First-principles data

compound, symmetry, case, method, remark, result
skippenite (Bi₂TeSe₂), -, free holes, r2SCAN + SOC, "The undoped crystal's own electrons and holes change the coefficient by 10 μV/K or more up to 10¹⁹ per cm³ at 300 K, up to 10²⁰ at 600 K and up to 10²⁰ at 900 K, and the second set's often at heavier doping and lower temperature too. Those values, of which some even have their sign reversed, hang on the gap, and on giving electrons and holes the same relaxation time. r2SCAN usually makes a gap too narrow. HSE06 gives these bands a gap of 0.19 eV", absolute Seebeck coefficient S(T = 600 K) at doping level N = 1e+19 cm⁻³ 83 uV/K; absolute Seebeck coefficient S(T = 600 K) at doping level N = 1e+20 cm⁻³ 231 uV/K; absolute Seebeck coefficient S(T = 600 K) at doping level N = 1e+21 cm⁻³ 114 uV/K
YZn₃N₃, "P6₃/mmc, hexagonal", free holes, r2SCAN + SOC, "The undoped crystal's own electrons and holes change the coefficient by 10 μV/K or more up to 10¹⁸ per cm³ at 900 K, and the second set's often at heavier doping and lower temperature too. Those values hang on the gap, and on giving electrons and holes the same relaxation time. r2SCAN usually makes a gap too narrow. HSE06 gives these bands a gap of 1.84 eV", absolute Seebeck coefficient S(T = 600 K) at doping level N = 1e+18 cm⁻³ 649 uV/K; absolute Seebeck coefficient S(T = 600 K) at doping level N = 1e+19 cm⁻³ 451 uV/K; absolute Seebeck coefficient S(T = 600 K) at doping level N = 1e+20 cm⁻³ 257 uV/K; absolute Seebeck coefficient S(T = 600 K) at doping level N = 1e+21 cm⁻³ 77 uV/K
Ag₂GeTe₂Se, "Cmc2₁, orthorhombic", conduction electrons, r2SCAN + SOC, "The undoped crystal's own electrons and holes change the coefficient by 10 μV/K or more up to 10¹⁹ per cm³ at 600 K and up to 10²⁰ at 900 K, and the second set's often at heavier doping and lower temperature too. Those values hang on the gap, and on giving electrons and holes the same relaxation time. r2SCAN usually makes a gap too narrow. HSE06 gives these bands a gap of 0.53 eV", absolute Seebeck coefficient S(T = 600 K) at doping level N = 1e+18 cm⁻³ -135 uV/K; absolute Seebeck coefficient S(T = 600 K) at doping level N = 1e+19 cm⁻³ -161 uV/K; absolute Seebeck coefficient S(T = 600 K) at doping level N = 1e+20 cm⁻³ -138 uV/K; absolute Seebeck coefficient S(T = 600 K) at doping level N = 1e+21 cm⁻³ -73 uV/K
SrLaAuTe₂Se, "Cmcm, orthorhombic", conduction electrons, r2SCAN + SOC, "The undoped crystal's own electrons and holes change the coefficient by 10 μV/K or more up to 10¹⁸ per cm³ at 900 K, and the second set's often at heavier doping and lower temperature too. Those values hang on the gap, and on giving electrons and holes the same relaxation time. r2SCAN usually makes a gap too narrow", absolute Seebeck coefficient S(T = 600 K) at doping level N = 1e+18 cm⁻³ -559 uV/K; absolute Seebeck coefficient S(T = 600 K) at doping level N = 1e+19 cm⁻³ -363 uV/K; absolute Seebeck coefficient S(T = 600 K) at doping level N = 1e+20 cm⁻³ -182 uV/K; absolute Seebeck coefficient S(T = 600 K) at doping level N = 1e+21 cm⁻³ -63 uV/K
ordered SnSe₀.₅S₀.₅, "Pmn2₁, orthorhombic", free holes, r2SCAN + SOC, "The undoped crystal's own electrons and holes change the coefficient by 10 μV/K or more up to 10¹⁸ per cm³ at 900 K, and the second set's often at heavier doping and lower temperature too. Those values hang on the gap, and on giving electrons and holes the same relaxation time. r2SCAN usually makes a gap too narrow. HSE06 gives these bands a gap of 1.01 eV", absolute Seebeck coefficient S(T = 600 K) at doping level N = 1e+18 cm⁻³ 572 uV/K; absolute Seebeck coefficient S(T = 600 K) at doping level N = 1e+19 cm⁻³ 374 uV/K; absolute Seebeck coefficient S(T = 600 K) at doping level N = 1e+20 cm⁻³ 183 uV/K; absolute Seebeck coefficient S(T = 600 K) at doping level N = 1e+21 cm⁻³ 56 uV/K
VFeRuAl, "F4̄3m, cubic", conduction electrons, HSE06 + SOC, -, absolute Seebeck coefficient S(T = 600 K) at doping level N = 1e+18 cm⁻³ -553 uV/K; absolute Seebeck coefficient S(T = 600 K) at doping level N = 1e+19 cm⁻³ -360 uV/K; absolute Seebeck coefficient S(T = 600 K) at doping level N = 1e+20 cm⁻³ -177 uV/K; absolute Seebeck coefficient S(T = 600 K) at doping level N = 1e+21 cm⁻³ -57 uV/K
cesium beryllium phosphate (CsBePO₄), "Pnma, orthorhombic", conduction electrons, r2SCAN + SOC, -, absolute Seebeck coefficient S(T = 600 K) at doping level N = 1e+18 cm⁻³ -494 uV/K; absolute Seebeck coefficient S(T = 600 K) at doping level N = 1e+19 cm⁻³ -298 uV/K; absolute Seebeck coefficient S(T = 600 K) at doping level N = 1e+20 cm⁻³ -125 uV/K
Ba(BrO₃)₂·H₂O, "C2/c, monoclinic", free holes, r2SCAN + SOC, "The holes are so heavy that they may hop rather than move in bands, which the calculation assumes", absolute Seebeck coefficient S(T = 600 K) at doping level N = 1e+18 cm⁻³ 802 uV/K; absolute Seebeck coefficient S(T = 600 K) at doping level N = 1e+19 cm⁻³ 603 uV/K; absolute Seebeck coefficient S(T = 600 K) at doping level N = 1e+20 cm⁻³ 404 uV/K; absolute Seebeck coefficient S(T = 600 K) at doping level N = 1e+21 cm⁻³ 204 uV/K
Bi₂O₂(SO₃), "P1, triclinic", conduction electrons, r2SCAN + SOC, -, absolute Seebeck coefficient S(T = 600 K) at doping level N = 1e+18 cm⁻³ -575 uV/K; absolute Seebeck coefficient S(T = 600 K) at doping level N = 1e+19 cm⁻³ -378 uV/K; absolute Seebeck coefficient S(T = 600 K) at doping level N = 1e+20 cm⁻³ -196 uV/K; absolute Seebeck coefficient S(T = 600 K) at doping level N = 1e+21 cm⁻³ -75 uV/K
AgPtF5, C2/c, holes, HSE06 + SOC, "The holes are so heavy that they may hop rather than move in bands, which the calculation assumes", absolute Seebeck coefficient S(T = 600 K) at doping level N = 1e+18 cm⁻³ 795 uV/K; absolute Seebeck coefficient S(T = 600 K) at doping level N = 1e+19 cm⁻³ 596 uV/K; absolute Seebeck coefficient S(T = 600 K) at doping level N = 1e+20 cm⁻³ 398 uV/K; absolute Seebeck coefficient S(T = 600 K) at doping level N = 1e+21 cm⁻³ 198 uV/K
beta-zirconium diiodide, -, conduction electrons, HSE06 + SOC, -, absolute Seebeck coefficient S(T = 600 K) at doping level N = 1e+18 cm⁻³ -529 uV/K; absolute Seebeck coefficient S(T = 600 K) at doping level N = 1e+19 cm⁻³ -518 uV/K; absolute Seebeck coefficient S(T = 600 K) at doping level N = 1e+20 cm⁻³ -324 uV/K; absolute Seebeck coefficient S(T = 600 K) at doping level N = 1e+21 cm⁻³ -128 uV/K
MgBeTe₂, "Pmn2₁, orthorhombic", free holes, r2SCAN + SOC, -, absolute Seebeck coefficient S(T = 600 K) at doping level N = 1e+18 cm⁻³ 547 uV/K; absolute Seebeck coefficient S(T = 600 K) at doping level N = 1e+19 cm⁻³ 352 uV/K; absolute Seebeck coefficient S(T = 600 K) at doping level N = 1e+20 cm⁻³ 182 uV/K; absolute Seebeck coefficient S(T = 600 K) at doping level N = 1e+21 cm⁻³ 67 uV/K
tetragonal silver(II) oxide, -, free holes, HSE06 + SOC, -, absolute Seebeck coefficient S(T = 600 K) at doping level N = 1e+18 cm⁻³ 730 uV/K; absolute Seebeck coefficient S(T = 600 K) at doping level N = 1e+19 cm⁻³ 544 uV/K; absolute Seebeck coefficient S(T = 600 K) at doping level N = 1e+20 cm⁻³ 347 uV/K; absolute Seebeck coefficient S(T = 600 K) at doping level N = 1e+21 cm⁻³ 163 uV/K
Ca₃Ga₂O₆, "I4/mmm, tetragonal", conduction electrons, r2SCAN + SOC, -, absolute Seebeck coefficient S(T = 600 K) at doping level N = 1e+18 cm⁻³ -494 uV/K; absolute Seebeck coefficient S(T = 600 K) at doping level N = 1e+19 cm⁻³ -299 uV/K; absolute Seebeck coefficient S(T = 600 K) at doping level N = 1e+20 cm⁻³ -130 uV/K
BaAg₂GeSeS₃, "Cm, monoclinic", free holes, r2SCAN + SOC, "The undoped crystal's own electrons and holes change the coefficient by 10 μV/K or more up to 10¹⁸ per cm³ at 900 K, and the second set's often at heavier doping and lower temperature too. Those values hang on the gap, and on giving electrons and holes the same relaxation time. r2SCAN usually makes a gap too narrow. HSE06 gives these bands a gap of 1.44 eV", absolute Seebeck coefficient S(T = 600 K) at doping level N = 1e+18 cm⁻³ 507 uV/K; absolute Seebeck coefficient S(T = 600 K) at doping level N = 1e+19 cm⁻³ 311 uV/K; absolute Seebeck coefficient S(T = 600 K) at doping level N = 1e+20 cm⁻³ 137 uV/K; absolute Seebeck coefficient S(T = 600 K) at doping level N = 1e+21 cm⁻³ 64 uV/K
FeSi₄P₄, "P1, triclinic", conduction electrons, r2SCAN + SOC, "The undoped crystal's own electrons and holes change the coefficient by 10 μV/K or more up to 10¹⁸ per cm³ at 900 K, and the second set's often at heavier doping and lower temperature too. Those values hang on the gap, and on giving electrons and holes the same relaxation time. r2SCAN usually makes a gap too narrow. HSE06 gives these bands a gap of 1.76 eV", absolute Seebeck coefficient S(T = 600 K) at doping level N = 1e+18 cm⁻³ -645 uV/K; absolute Seebeck coefficient S(T = 600 K) at doping level N = 1e+19 cm⁻³ -447 uV/K; absolute Seebeck coefficient S(T = 600 K) at doping level N = 1e+20 cm⁻³ -255 uV/K; absolute Seebeck coefficient S(T = 600 K) at doping level N = 1e+21 cm⁻³ -100 uV/K
β-GaAlO₃, -, free holes, HSE06 + SOC, -, absolute Seebeck coefficient S(T = 600 K) at doping level N = 1e+18 cm⁻³ 796 uV/K; absolute Seebeck coefficient S(T = 600 K) at doping level N = 1e+19 cm⁻³ 597 uV/K; absolute Seebeck coefficient S(T = 600 K) at doping level N = 1e+20 cm⁻³ 399 uV/K; absolute Seebeck coefficient S(T = 600 K) at doping level N = 1e+21 cm⁻³ 204 uV/K
Sr₂Hf₃O₈, "C2/m, monoclinic", free holes, r2SCAN + SOC, -, absolute Seebeck coefficient S(T = 600 K) at doping level N = 1e+18 cm⁻³ 776 uV/K; absolute Seebeck coefficient S(T = 600 K) at doping level N = 1e+19 cm⁻³ 578 uV/K; absolute Seebeck coefficient S(T = 600 K) at doping level N = 1e+20 cm⁻³ 380 uV/K; absolute Seebeck coefficient S(T = 600 K) at doping level N = 1e+21 cm⁻³ 188 uV/K
potassium pentafluoroaluminate (K₂AlF₅), "P4/mmm, tetragonal", conduction electrons, r2SCAN + SOC, -, absolute Seebeck coefficient S(T = 600 K) at doping level N = 1e+18 cm⁻³ -527 uV/K; absolute Seebeck coefficient S(T = 600 K) at doping level N = 1e+19 cm⁻³ -331 uV/K; absolute Seebeck coefficient S(T = 600 K) at doping level N = 1e+20 cm⁻³ -149 uV/K
Ba₄Nb₂O₉, "P6₃/m, hexagonal", free holes, HSE06 + SOC, "The holes are so heavy that they may hop rather than move in bands, which the calculation assumes", absolute Seebeck coefficient S(T = 600 K) at doping level N = 1e+18 cm⁻³ 800 uV/K; absolute Seebeck coefficient S(T = 600 K) at doping level N = 1e+19 cm⁻³ 602 uV/K; absolute Seebeck coefficient S(T = 600 K) at doping level N = 1e+20 cm⁻³ 403 uV/K; absolute Seebeck coefficient S(T = 600 K) at doping level N = 1e+21 cm⁻³ 205 uV/K
RbCa2Ta3O10, P4/mmm, electrons, HSE06 + SOC, -, absolute Seebeck coefficient S(T = 600 K) at doping level N = 1e+18 cm⁻³ -491 uV/K; absolute Seebeck coefficient S(T = 600 K) at doping level N = 1e+19 cm⁻³ -293 uV/K; absolute Seebeck coefficient S(T = 600 K) at doping level N = 1e+20 cm⁻³ -104 uV/K
Ba₂CaIn₂As₄, "C2/m, monoclinic", free holes, r2SCAN + SOC, "The undoped crystal's own electrons and holes change the coefficient by 10 μV/K or more up to 10¹⁹ per cm³ at 600 K and up to 10¹⁹ at 900 K, and the second set's often at heavier doping and lower temperature too. Those values, of which some even have their sign reversed, hang on the gap, and on giving electrons and holes the same relaxation time. r2SCAN usually makes a gap too narrow. HSE06 gives these bands a gap of 0.76 eV", absolute Seebeck coefficient S(T = 600 K) at doping level N = 1e+18 cm⁻³ 191 uV/K; absolute Seebeck coefficient S(T = 600 K) at doping level N = 1e+19 cm⁻³ 443 uV/K; absolute Seebeck coefficient S(T = 600 K) at doping level N = 1e+20 cm⁻³ 260 uV/K; absolute Seebeck coefficient S(T = 600 K) at doping level N = 1e+21 cm⁻³ 84 uV/K
selenium monosulfide (SeS), "C2, monoclinic", free holes, HSE06 + SOC, -, absolute Seebeck coefficient S(T = 600 K) at doping level N = 1e+18 cm⁻³ 697 uV/K; absolute Seebeck coefficient S(T = 600 K) at doping level N = 1e+19 cm⁻³ 499 uV/K; absolute Seebeck coefficient S(T = 600 K) at doping level N = 1e+20 cm⁻³ 304 uV/K; absolute Seebeck coefficient S(T = 600 K) at doping level N = 1e+21 cm⁻³ 138 uV/K
alpha-calcium borohydride, "Fddd, orthorhombic", conduction electrons, HSE06 + SOC, -, absolute Seebeck coefficient S(T = 600 K) at doping level N = 1e+18 cm⁻³ -532 uV/K; absolute Seebeck coefficient S(T = 600 K) at doping level N = 1e+19 cm⁻³ -336 uV/K; absolute Seebeck coefficient S(T = 600 K) at doping level N = 1e+20 cm⁻³ -154 uV/K; absolute Seebeck coefficient S(T = 600 K) at doping level N = 1e+21 cm⁻³ -41 uV/K
Zn₂Mo₃O₈, "P6₃mc, hexagonal", conduction electrons, HSE06 + SOC, "The electrons are so heavy that they may hop rather than move in bands, which the calculation assumes", absolute Seebeck coefficient S(T = 600 K) at doping level N = 1e+18 cm⁻³ -826 uV/K; absolute Seebeck coefficient S(T = 600 K) at doping level N = 1e+19 cm⁻³ -627 uV/K; absolute Seebeck coefficient S(T = 600 K) at doping level N = 1e+20 cm⁻³ -428 uV/K; absolute Seebeck coefficient S(T = 600 K) at doping level N = 1e+21 cm⁻³ -227 uV/K
BiAlAsO6, P-31c, holes, HSE06 + SOC, -, absolute Seebeck coefficient S(T = 600 K) at doping level N = 1e+18 cm⁻³ 5 uV/K; absolute Seebeck coefficient S(T = 600 K) at doping level N = 1e+19 cm⁻³ 5 uV/K; absolute Seebeck coefficient S(T = 600 K) at doping level N = 1e+20 cm⁻³ 7 uV/K; absolute Seebeck coefficient S(T = 600 K) at doping level N = 1e+21 cm⁻³ 24 uV/K
rhombohedral silver bismuth selenide, "R3̄m, rhombohedral", free holes, r2SCAN + SOC, "The undoped crystal's own electrons and holes change the coefficient by 10 μV/K or more up to 10¹⁸ per cm³ at 300 K, up to 10¹⁹ at 600 K and up to 10²⁰ at 900 K, and the second set's often at heavier doping and lower temperature too. Those values hang on the gap, and on giving electrons and holes the same relaxation time. r2SCAN usually makes a gap too narrow. HSE06 gives these bands a gap of 0.38 eV", absolute Seebeck coefficient S(T = 600 K) at doping level N = 1e+18 cm⁻³ 144 uV/K; absolute Seebeck coefficient S(T = 600 K) at doping level N = 1e+19 cm⁻³ 308 uV/K; absolute Seebeck coefficient S(T = 600 K) at doping level N = 1e+20 cm⁻³ 286 uV/K; absolute Seebeck coefficient S(T = 600 K) at doping level N = 1e+21 cm⁻³ 118 uV/K
La2GaAlO6, C2/m, holes, r2SCAN + SOC, -, absolute Seebeck coefficient S(T = 600 K) at doping level N = 1e+18 cm⁻³ 830 uV/K; absolute Seebeck coefficient S(T = 600 K) at doping level N = 1e+19 cm⁻³ 632 uV/K; absolute Seebeck coefficient S(T = 600 K) at doping level N = 1e+20 cm⁻³ 434 uV/K; absolute Seebeck coefficient S(T = 600 K) at doping level N = 1e+21 cm⁻³ 241 uV/K
aluminum thiophosphate (AlPS₄), "I222, orthorhombic", conduction electrons, HSE06 + SOC, -, absolute Seebeck coefficient S(T = 600 K) at doping level N = 1e+18 cm⁻³ -605 uV/K; absolute Seebeck coefficient S(T = 600 K) at doping level N = 1e+19 cm⁻³ -408 uV/K; absolute Seebeck coefficient S(T = 600 K) at doping level N = 1e+20 cm⁻³ -216 uV/K; absolute Seebeck coefficient S(T = 600 K) at doping level N = 1e+21 cm⁻³ -76 uV/K
Ba₂Ca₂BiPO, "I4mm, tetragonal", conduction electrons, HSE06 + SOC, -, absolute Seebeck coefficient S(T = 600 K) at doping level N = 1e+18 cm⁻³ -291 uV/K; absolute Seebeck coefficient S(T = 600 K) at doping level N = 1e+19 cm⁻³ -234 uV/K; absolute Seebeck coefficient S(T = 600 K) at doping level N = 1e+20 cm⁻³ -93 uV/K
ordered Sr₀.₅Ca₀.₅AlSiN₃, "P1, triclinic", free holes, r2SCAN + SOC, -, absolute Seebeck coefficient S(T = 600 K) at doping level N = 1e+18 cm⁻³ 653 uV/K; absolute Seebeck coefficient S(T = 600 K) at doping level N = 1e+19 cm⁻³ 455 uV/K; absolute Seebeck coefficient S(T = 600 K) at doping level N = 1e+20 cm⁻³ 261 uV/K; absolute Seebeck coefficient S(T = 600 K) at doping level N = 1e+21 cm⁻³ 97 uV/K
InAsS, P21/m, holes, r2SCAN + SOC, "The undoped crystal's own electrons and holes change the coefficient by 10 μV/K or more up to 10²⁰ per cm³ at 300 K, up to 10²⁰ at 600 K and up to 10²⁰ at 900 K, and the second set's often at heavier doping and lower temperature too. Those values, of which some even have their sign reversed, hang on the overlap, and on giving electrons and holes the same relaxation time. r2SCAN can close a real gap. HSE06 gives these bands no gap", absolute Seebeck coefficient S(T = 600 K) at doping level N = 1e+21 cm⁻³ 35 uV/K